TlZnSbBr6 (space group P312) was studied in PET-OMAD-S (machine-learned potential), where its unit cell volume equals 299.7 Å³, its number of formula units Z equals 1 and its volume per atom equals 33.30 Å³.

Within DFT (PBEsol), ordered Sn0.5Si0.5O2 (space group No. 4) is found to have a unit cell volume of 215.9 Å³, a number of atoms in the cell of 12 and a volume per atom of 17.99 Å³.

Zr8Mo (space group No. 139) was studied in MACE-MPA-0 (machine-learned potential), where its unit cell volume (18 atoms) equals 405.4 Å³.

CaMg2CdS4 (space group No. 31) was studied in HSE06 hybrid DFT, where its conventional cell volume equals 404.5 Å³, its number of atoms in the cell equals 16 and its volume per atom equals 25.28 Å³.

V4AlC2P (space group P-6m2) was studied in OFR2, where its unit cell volume (Z = 1) equals 91.24 Å³.

TiLi2 (space group No. 191) was studied in BEEF-vdW, where its volume of the conventional unit cell equals 49.92 Å³, its number of formula units Z equals 1 and its volume per atom equals 16.64 Å³.

Within r2SCAN meta-GGA, Cd2Mg3Se5 (space group No. 119) is found to have a volume of the conventional unit cell of 545.8 Å³ and a number of formula units Z of 2.

Within r2SCAN meta-GGA, Pd8GeBi2 (space group No. 71) is found to have a unit cell volume (22 atoms) of 377.3 Å³.

Within r2SCAN+rVV10, SrAg2F4 (space group No. 166) is found to have a unit-cell volume (hexagonal axes) of 347.1 Å³ and a number of formula units Z of 3.

chalcopyrite zinc tin diarsenide was studied in r2SCAN meta-GGA, where its cell volume V (Z = 4) equals 404.5 Å³.

Within CHGNet 0.3.0+D3(BJ) (machine-learned potential), Ga3NP2 (space group No. 119) is found to have a cell volume (12 atoms) of 203.0 Å³ and a volume per atom of 16.92 Å³.

ordered Rb0.5K0.5H (space group No. 160) was studied in DFT (PBEsol), where its conventional cell volume (hexagonal axes, 12 atoms) equals 284.5 Å³ and its volume per atom equals 23.71 Å³.